Computed values

r2SCAN meta-GGA run on TiHf3O8 (space group P-1, triclinic) finished: temperature coefficient of the valence band edge at 300 K (fixed lattice) = 0.32 meV/K, shift of the valence band top due to zero-point vibrations in a fixed cell = 267 meV, valence band edge shift at 300 K (fixed lattice) = 317 meV
r2SCAN meta-GGA run on Zr2O(PO4)2 (space group Cmce) finished: temperature coefficient of the valence band edge at 300 K (fixed lattice) = 0.50 meV/K, shift of the valence band top due to zero-point vibrations in a fixed cell = 392 meV, valence band edge shift at 300 K (fixed lattice) = 472 meV
r2SCAN meta-GGA run on K2PdBr4 (space group P4/mmm) finished: CBM shift per unit temperature at 300 K excluding lattice expansion = -0.55 meV/K, fixed-lattice zero-point renormalisation of the conduction band edge = -84 meV, fixed-lattice ΔE_CBM(300 K) = -206 meV